Compound & Symmetry & Theory & Mixing energy relative to AlP and AlN in the F-43m structure [meV per atom] \\
\hline
tetragonal Al₂PN & P-4m2 & RPA@r2SCAN & 301.5 \\